Calculations on LaAgO₃ (Pnma) with r²SCAN yield a unit cell volume (Z = 4) of 285.0 Å³.

Calculations on Na₂CaTiO₄ (I4̄2m) with r²SCAN yield a unit cell volume of 244.8 Å³ and a number of formula units Z of 2.

With r²SCANh, we obtain for ZnGa2GeN4 (I-4) a unit cell volume (16 atoms) of 180.0 Å³.

Calculations on Gd6S11 (Pm) with GGA-PBE yield a unit cell volume (Z = 1) of 364.5 Å³.

With PET-OMAD-S (machine-learned potential), we obtain for Si₅Ge₃C₂ (Cm) a unit cell volume of 326.1 Å³ and a number of atoms in the cell of 20.

Calculations on KFePdO₄ (P2/m) with r²SCAN+U yield a unit cell volume of 99.68 Å³ and a number of atoms in the cell of 7.

With r²SCAN+rVV10, we obtain for NbWO4 (P2/m) a unit cell volume (Z = 1) of 71.61 Å³.

Calculations on CSi₅ (R32) with SevenNet-0 (machine-learned potential) yield a unit cell volume (hexagonal axes, 36 atoms) of 591.7 Å³.

With MACE-MPA-0 (machine-learned potential), we obtain for B2 CoGa a unit cell volume of 23.93 Å³ and a number of formula units Z of 1.

With WC, we obtain for MgZn₃Te₄ (P4̄3m) a unit cell volume (8 atoms) of 241.1 Å³.

Calculations on NaCl-type ytterbium telluride with r²SCAN yield a unit cell volume of 247.1 Å³, a number of atoms in the cell of 8 and a volume per atom of 30.89 Å³.

With HSE, we obtain for CrW₃Cu₄Al₄ (I4mm) a unit cell volume (24 atoms) of 332.8 Å³.

Calculations on Y₃Co₇Ir₂ (R3̄m) with SevenNet-0 (machine-learned potential) yield a unit cell volume (hexagonal axes, 36 atoms) of 536.1 Å³.

With r²SCAN+rVV10, we obtain for La2O3 (R-3c) a unit cell volume (hexagonal axes, 30 atoms) of 521.8 Å³.

With PET-OMat-S (machine-learned potential), we obtain for GdNiGa₂ (Cmmm) a unit cell volume (Z = 4) of 297.1 Å³.

Calculations on Hf₂TiVO₈ (Cm) with PET-OMat-S+D3(BJ) (machine-learned potential) yield a unit cell volume (24 atoms) of 318.7 Å³ and a volume per atom of 13.28 Å³.

With r²SCAN, we obtain for LaRuSiN (P4/nmm) a unit cell volume (Z = 2) of 150.2 Å³.

Calculations on La₂PtN₂ (Fmmm) with SevenNet-l3i5 (machine-learned potential) yield a unit cell volume (20 atoms) of 365.1 Å³.

Calculations on SrZn(CO₃)₂ (R3̄) with r²SCAN yield a unit cell volume (hexagonal axes, Z = 3) of 346.8 Å³.

With GGA-PBEsol, we obtain for Mn₄AlFeCo₂C₈ (C2) a unit cell volume (Z = 2) of 312.7 Å³.

With r²SCAN, we obtain for Y2Rh5Ga2Sb (P4/mbm) a unit cell volume (20 atoms) of 341.0 Å³.

With r²SCAN, we obtain for SnGe20Si11 (I-42m) a unit cell volume of 1413 Å³, a number of formula units Z of 2 and a volume per atom of 22.08 Å³.

With r²SCAN, we obtain for NaAgXeO2 (P-1) a unit cell volume of 953.6 Å³, a number of atoms in the cell of 40 and a volume per atom of 23.84 Å³.

Calculations on In₂Al₂As₃P (Pmm2) with r²SCAN yield a unit cell volume of 198.6 Å³ and a number of formula units Z of 1.

With r²SCAN+rVV10, we obtain for Ag7BiGe3O12 (P312) a unit cell volume (Z = 1) of 303.4 Å³.

Calculations on Ag3(BF4)Te (P213) with r²SCAN+rVV10 yield a unit cell volume (36 atoms) of 584.6 Å³.

With r²SCAN+rVV10, we obtain for CdGaAsO (P3̄) a unit cell volume (Z = 6) of 511.7 Å³.

With rVV10, we obtain for BiSbTe₃ (Pmn2₁) a unit cell volume (Z = 4) of 715.7 Å³.

Calculations on Sr₃Y₂Ge₃O₁₂ garnet with HSE yield a unit cell volume of 2254 Å³ and a number of formula units Z of 8.

Calculations on Ge₃C (P6₃mc) with GFN1-xTB (tight binding) yield a unit cell volume (Z = 2) of 148.6 Å³.

Calculations on In₂GaAlN₄ (Cm) with GFN1-xTB (tight binding) yield a unit cell volume of 236.8 Å³, a number of formula units Z of 2 and a volume per atom of 14.80 Å³.

With TM, we obtain for PbZn₃Te₄ (P4̄3m) a unit cell volume (8 atoms) of 257.3 Å³.